DFT results

compound	space group	functional	unit-cell volume (Z = 4) [Å³]
CsNaFeO3	C2/c	r2SCAN+U	368.4